First-principles data

Compound, Symmetry, Theory, Result
calcium titanium sulfide (CaTiS3), "Pm-3m, no. 221", LDA, unit cell volume (5 atoms) 100.2 Å³
Y2Fe3Sn5, "C2/m, no. 12", r2SCAN, unit-cell volume (40 atoms) 845.2 Å³; volume per atom 21.13 Å³